1. C15 ZrCr2: rev-vdW-DF2 magnetic moment 0.00 μB/atom
2. Co3Ge4 (space group C2/m): r²SCAN magnetic moment 0.00 μB/atom